Computed values

Q: What does r²SCAN+rVV10 give for AgAl3S5 (silver aluminum sulfide) (P2_1)?
A: The cell volume is 379.4 Å³ and the number of formula units Z is 2.

Q: What does GAM give for Na2AlGaTe4 (sodium aluminum gallium telluride) (Pc)?
A: The cell volume is 584.9 Å³ and the number of formula units Z is 2.

Q: What does vdW-DF3-opt1 give for rocksalt barium monoselenide (Fm-3m)?
A: The unit cell volume is 283.6 Å³ and the number of atoms in the cell is 8.

Q: What does optPBE-vdW give for ZrTi2SnSe8 (zirconium titanium tin selenide) (P2/m)?
A: The unit cell volume is 303.2 Å³ and the number of atoms in the cell is 12.

Q: What does r2SCAN meta-GGA give for intermetallic MnCo3 (Fm-3m)?
A: The unit cell volume (16 atoms) is 184.2 Å³ and the volume per atom is 11.51 Å³.

Task: estimate the r2SCAN meta-GGA result for Na3WN3 (sodium tungsten nitride) (Aem2).
Answer: unit cell volume 432.6 Å³, number of atoms in the cell 28 and volume per atom 15.45 Å³

Q: What does DFT (PBEsol) give for D03 Mg3Y (Fm-3m)?
A: The unit-cell volume is 382.2 Å³, the number of atoms in the cell is 16 and the volume per atom is 23.89 Å³.

Q: What does r2SCAN meta-GGA give for Y4Ni3C5 (yttrium nickel carbide) (C2/m)?
A: The unit cell volume (Z = 2) is 350.4 Å³ and the volume per atom is 14.60 Å³.